Computed values

## tetragonal K2ZnSn2Se6 in P4/ncc, no. 130
DFT-HSE06 results
calculated minimum direct energy gap: 2.54 eV

## triclinic dichromium pentafluoride in P-1, no. 2
DFT-r2SCAN results
calculated minimum direct energy gap: 0.21 eV

## tetragonal TlAuF4 in P4/m, no. 83
DFT-HSE06 results
calculated minimum direct energy gap: 2.70 eV

## cubic CoBe4Al in F-43m, no. 216
DFT-PBE results
calculated minimum direct energy gap: 0.70 eV

## Co7Mn2Se8 in I-4m2
DFT-r2SCAN results
calculated minimum direct energy gap: 0.28 eV

## orthorhombic Li2AgAs in Cmcm, no. 63
DFT-HSE06 results
calculated minimum direct energy gap: 0.65 eV

## tetragonal BeThN2 in I-42d, no. 122
DFT-HSE06 results
calculated minimum direct energy gap: 2.44 eV

## rhombohedral Na5Si(PO4)3 in R32, no. 155
DFT-PBEsol results
calculated minimum direct energy gap: 5.07 eV